Calculated properties

DFT (PBEsol) run on Mn2FeNi9 intermetallic (space group P-3m1) finished: conventional cell volume (Z = 1) = 128.9 Å³
LDA+SOC run on uranium dinitride (UN2) (space group Fm-3m) finished: conventional cell volume = 139.8 Å³, number of formula units Z = 4
MEAM (force field) run on manganese (Mn) (space group P6/mmm) finished: conventional cell volume = 37.75 Å³, number of atoms in the cell = 3
DFT (PBEsol) run on Ta3Hf3BC5 (space group Cm) finished: conventional cell volume (24 atoms) = 280.6 Å³
HSE06 hybrid DFT run on K4Li8Bi3Sb (space group Pm-3m) finished: conventional cell volume = 388.8 Å³, number of atoms in the cell = 16
r2SCAN meta-GGA run on Al2SiTe (space group I-42d) finished: conventional cell volume = 422.9 Å³, number of atoms in the cell = 16
r2SCAN meta-GGA run on VPt2Al3 intermetallic (space group P-3m1) finished: conventional cell volume (Z = 13) = 1204 Å³
r2SCAN meta-GGA run on ScAlO3 (space group P63/mmc) finished: conventional cell volume = 103.5 Å³, number of atoms in the cell = 10, volume per atom = 10.35 Å³
HSE06 hybrid DFT run on Sr2CuAl intermetallic (space group R3m) finished: conventional cell volume (hexagonal axes) = 416.2 Å³, number of formula units Z = 3
MS1 run on lithium lanthanum antimonide (Li3LaSb2) (space group P-3m1) finished: conventional cell volume = 137.0 Å³, number of atoms in the cell = 6
PET-OMAD-S (machine-learned potential) run on tantalum hafnium carbide (Ta2HfC3) (space group Immm) finished: conventional cell volume (12 atoms) = 135.6 Å³
r2SCAN meta-GGA run on LaFe4Si2 (space group Cmmm) finished: conventional cell volume (Z = 2) = 220.2 Å³
PET-MAD-S 1.6 (machine-learned potential) run on PbGeP2 (space group I-42d) finished: conventional cell volume (Z = 4) = 387.5 Å³
TM run on Hf3GeO8 (space group Immm) finished: conventional cell volume = 281.7 Å³, number of atoms in the cell = 24
DFT (PBEsol) run on Y2Se2Te (space group Immm) finished: conventional cell volume = 308.6 Å³, number of formula units Z = 2
DFT (PBEsol) run on HgSbAs (space group R3m) finished: conventional cell volume (hexagonal axes, Z = 3) = 234.8 Å³
HSE06 hybrid DFT run on LiHg2AlSe4 (space group I-4) finished: conventional cell volume (16 atoms) = 415.3 Å³
r2SCAN meta-GGA run on Ga2PSb (space group P-4m2) finished: conventional cell volume (4 atoms) = 97.17 Å³
MACE-MPA-0 (machine-learned potential) run on CaSi2 (space group I4/mmm) finished: conventional cell volume = 143.7 Å³, number of formula units Z = 2, volume per atom = 23.95 Å³
r2SCAN meta-GGA run on barium magnesium indium germanide (Ba2MgInGe2) (space group Pmm2) finished: conventional cell volume = 188.9 Å³, number of formula units Z = 1
r2SCAN+D4 run on La8P4Se3 (space group C2/m) finished: conventional cell volume = 883.2 Å³, number of atoms in the cell = 30
r2SCAN meta-GGA run on ZrKFr2OF5 (space group I4mm) finished: conventional cell volume = 413.0 Å³, number of formula units Z = 2
DFT (PBEsol) run on GaAlBaO3F2 (space group P-62c) finished: conventional cell volume = 207.8 Å³, number of formula units Z = 2, volume per atom = 12.99 Å³
HSEsol run on Cu2CdHfTe4 (space group I-42m) finished: conventional cell volume = 470.9 Å³, number of formula units Z = 2
DFT (PBEsol) run on strontium hafnium ruthenium oxide (Sr2HfRuO6) (space group I4/m) finished: conventional cell volume (20 atoms) = 253.5 Å³, volume per atom = 12.68 Å³
r2SCAN meta-GGA run on cesium barium neptunium oxide (CsBa2NpO6) (space group P2_1) finished: conventional cell volume = 377.6 Å³, number of atoms in the cell = 20
r2SCAN meta-GGA run on magnesium platinum antimonide (Mg8Pt6Sb) (space group R-3) finished: conventional cell volume (hexagonal axes, Z = 3) = 838.8 Å³, volume per atom = 18.64 Å³
r2SCAN meta-GGA run on Fe2CoGe (space group F-43m) finished: conventional cell volume = 184.0 Å³, number of atoms in the cell = 16, volume per atom = 11.50 Å³
DFT (PBEsol) run on ZnInAl3 (space group Cm) finished: conventional cell volume = 190.7 Å³, number of atoms in the cell = 10
r2SCAN+rVV10 run on Sr3BiAs3 (space group P213) finished: conventional cell volume = 834.7 Å³, number of atoms in the cell = 28
MACE-MPA-0 (machine-learned potential) run on ordered K0.8Na0.2Cl (space group I4/m) finished: conventional cell volume = 619.0 Å³, number of atoms in the cell = 20
SevenNet-l3i5 (machine-learned potential) run on ordered Sn0.25Ge0.5Si0.25O2 (space group Immm) finished: conventional cell volume (24 atoms) = 240.2 Å³